We ran r2SCAN on orthorhombic In₂NiSr [Cmcm] (remark: metallic, and in good metals electrons carry most of the heat) and found that its Pugh's ratio B/G is 2.77, its speed of longitudinal sound waves is 3.63 km/s, its transverse speed of sound is 1.79 km/s, its vm is 2.01 km/s, its characteristic Debye temperature Θ is 205 K and its κL,min is 0.47 W m-1 K-1.
We ran r2SCAN on Ge2OF5 [C2/m] and found that its Pugh's ratio B/G is 2.28, its speed of longitudinal sound waves is 5.27 km/s, its transverse speed of sound is 2.77 km/s, its vm is 3.10 km/s, its characteristic Debye temperature Θ is 410 K and its κL,min is 1.2 W m-1 K-1.
We ran r2SCAN on monoclinic Rh₂Sb₂Sr [C2/m] (remark: metallic, and in good metals electrons carry most of the heat) and found that its Pugh's ratio B/G is 2.28, its speed of longitudinal sound waves is 3.92 km/s, its transverse speed of sound is 2.06 km/s, its vm is 2.30 km/s, its characteristic Debye temperature Θ is 241 K and its κL,min is 0.55 W m-1 K-1.
When cubic Bi₇C₁₂Fe₈La₂₁ [Fm3̄m] is calculated with r2SCAN (remark: metallic, and in good metals electrons carry most of the heat), the Pugh's ratio B/G is 1.55, the speed of longitudinal sound waves is 3.99 km/s, the transverse speed of sound is 2.35 km/s, the vm is 2.61 km/s, the characteristic Debye temperature Θ is 269 K and the κL,min is 0.58 W m-1 K-1.
When YPdPtIn [P63mc] is calculated with r2SCAN (remark: metallic, and in good metals electrons carry most of the heat), the Pugh's ratio B/G is 3.22, the speed of longitudinal sound waves is 4.07 km/s, the transverse speed of sound is 1.91 km/s, the vm is 2.15 km/s, the characteristic Debye temperature Θ is 235 K and the κL,min is 0.59 W m-1 K-1.
When K3Na(SO4)2 [P-3m1] is calculated with r2SCAN, the Pugh's ratio B/G is 1.63, the speed of longitudinal sound waves is 5.05 km/s, the transverse speed of sound is 2.93 km/s, the vm is 3.25 km/s, the characteristic Debye temperature Θ is 398 K and the κL,min is 1.0 W m-1 K-1.
We ran r2SCAN on trigonal Cr₈NbTa₃ [P3m1] (remark: metallic, and in good metals electrons carry most of the heat) and found that its Pugh's ratio B/G is 3.02, its speed of longitudinal sound waves is 5.89 km/s, its transverse speed of sound is 2.82 km/s, its vm is 3.17 km/s, its characteristic Debye temperature Θ is 395 K and its κL,min is 1.1 W m-1 K-1.
When Ca2Pd2In3 [C2/m] is calculated with r2SCAN (remark: metallic, and in good metals electrons carry most of the heat), the Pugh's ratio B/G is 2.19, the speed of longitudinal sound waves is 3.99 km/s, the transverse speed of sound is 2.13 km/s, the vm is 2.38 km/s, the characteristic Debye temperature Θ is 249 K and the κL,min is 0.57 W m-1 K-1.
When GdTiO3Cl [C2/m] is calculated with r2SCAN, the Pugh's ratio B/G is 2.31, the speed of longitudinal sound waves is 5.45 km/s, the transverse speed of sound is 2.85 km/s, the vm is 3.19 km/s, the characteristic Debye temperature Θ is 383 K and the κL,min is 1.0 W m-1 K-1.
We ran r2SCAN on monoclinic CoGe₂Ti₂ [C2/m] (remark: metallic, and in good metals electrons carry most of the heat) and found that its Pugh's ratio B/G is 2.22, its speed of longitudinal sound waves is 6.08 km/s, its transverse speed of sound is 3.22 km/s, its vm is 3.60 km/s, its characteristic Debye temperature Θ is 438 K and its κL,min is 1.2 W m-1 K-1.
We ran r2SCAN on trigonal Ca₃Mg₄Sr₂ [P3̄m1] (remark: metallic, and in good metals electrons carry most of the heat) and found that its Pugh's ratio B/G is 2.28, its speed of longitudinal sound waves is 4.13 km/s, its transverse speed of sound is 2.17 km/s, its vm is 2.43 km/s, its characteristic Debye temperature Θ is 220 K and its κL,min is 0.44 W m-1 K-1.
We ran r2SCAN on Y2Ir2Al [Immm] (remark: metallic, and in good metals electrons carry most of the heat) and found that its Pugh's ratio B/G is 2.97, its speed of longitudinal sound waves is 4.43 km/s, its transverse speed of sound is 2.13 km/s, its vm is 2.40 km/s, its characteristic Debye temperature Θ is 262 K and its κL,min is 0.65 W m-1 K-1.
We ran r2SCAN on tetragonal Au₅GeSn [P4/mmm] (remark: metallic, and in good metals electrons carry most of the heat) and found that its Pugh's ratio B/G is 11.2, its speed of longitudinal sound waves is 2.87 km/s, its transverse speed of sound is 0.81 km/s, its vm is 0.92 km/s, its characteristic Debye temperature Θ is 103 K and its κL,min is 0.35 W m-1 K-1.
We ran r2SCAN+rVV10 on orthorhombic C₁₅H₉N [Fdd2] and found that its Pugh's ratio B/G is 2.28, its speed of longitudinal sound waves is 4.27 km/s, its transverse speed of sound is 2.25 km/s, its vm is 2.51 km/s, its characteristic Debye temperature Θ is 347 K and its κL,min is 1.0 W m-1 K-1.
When monoclinic Al₃Ge₂La₂ [C2/m] is calculated with r2SCAN (remark: metallic, and in good metals electrons carry most of the heat), the Pugh's ratio B/G is 1.52, the speed of longitudinal sound waves is 5.02 km/s, the transverse speed of sound is 2.97 km/s, the vm is 3.29 km/s, the characteristic Debye temperature Θ is 347 K and the κL,min is 0.77 W m-1 K-1.
We ran r2SCAN on hexagonal GeIr₂Mg₄Sn [P6̄m2] (remark: metallic, and in good metals electrons carry most of the heat) and found that its Pugh's ratio B/G is 1.95, its speed of longitudinal sound waves is 4.85 km/s, its transverse speed of sound is 2.68 km/s, its vm is 2.98 km/s, its characteristic Debye temperature Θ is 337 K and its κL,min is 0.82 W m-1 K-1.
When orthorhombic Sr₅YZn₆ [Cmmm] is calculated with r2SCAN (remark: metallic, and in good metals electrons carry most of the heat), the Pugh's ratio B/G is 1.56, the speed of longitudinal sound waves is 3.62 km/s, the transverse speed of sound is 2.13 km/s, the vm is 2.36 km/s, the characteristic Debye temperature Θ is 232 K and the κL,min is 0.48 W m-1 K-1.
When UB12 [Fm-3m] is calculated with r2SCAN (remark: metallic, and in good metals electrons carry most of the heat), the Pugh's ratio B/G is 1.00, the speed of longitudinal sound waves is 9.61 km/s, the transverse speed of sound is 6.29 km/s, the vm is 6.90 km/s, the characteristic Debye temperature Θ is 1029 K and the κL,min is 3.1 W m-1 K-1. As measured, it has a Debye temperature of 740 K (diffraction, x-ray).
When Pd4Pt4Al [I4/mmm] is calculated with r2SCAN (remark: metallic, and in good metals electrons carry most of the heat), the Pugh's ratio B/G is 3.57, the speed of longitudinal sound waves is 4.45 km/s, the transverse speed of sound is 2.01 km/s, the vm is 2.26 km/s, the characteristic Debye temperature Θ is 274 K and the κL,min is 0.78 W m-1 K-1.
We ran r2SCAN on hexagonal BSi₃Ta₅ [P6₃/mcm] (remark: metallic, and in good metals electrons carry most of the heat) and found that its Pugh's ratio B/G is 1.61, its speed of longitudinal sound waves is 5.82 km/s, its transverse speed of sound is 3.39 km/s, its vm is 3.76 km/s, its characteristic Debye temperature Θ is 459 K and its κL,min is 1.2 W m-1 K-1.
When monoclinic B₄BaO₁₂Sb₂ [C2/c] is calculated with r2SCAN, the Pugh's ratio B/G is 1.78, the speed of longitudinal sound waves is 5.76 km/s, the transverse speed of sound is 3.27 km/s, the vm is 3.63 km/s, the characteristic Debye temperature Θ is 475 K and the κL,min is 1.3 W m-1 K-1.
We ran r2SCAN on orthorhombic C₂FSc₃ [Immm] and found that its Pugh's ratio B/G is 1.25, its speed of longitudinal sound waves is 8.51 km/s, its transverse speed of sound is 5.30 km/s, its vm is 5.84 km/s, its characteristic Debye temperature Θ is 743 K and its κL,min is 1.9 W m-1 K-1.
When tetragonal Al₂CuNi₅ [I4/mmm] is calculated with r2SCAN (remark: metallic, and in good metals electrons carry most of the heat), the Pugh's ratio B/G is 2.09, the speed of longitudinal sound waves is 6.46 km/s, the transverse speed of sound is 3.49 km/s, the vm is 3.90 km/s, the characteristic Debye temperature Θ is 521 K and the κL,min is 1.5 W m-1 K-1.
When CaCu [P21/m] is calculated with r2SCAN (remark: metallic, and in good metals electrons carry most of the heat), the Pugh's ratio B/G is 1.94, the speed of longitudinal sound waves is 4.30 km/s, the transverse speed of sound is 2.38 km/s, the vm is 2.65 km/s, the characteristic Debye temperature Θ is 275 K and the κL,min is 0.61 W m-1 K-1.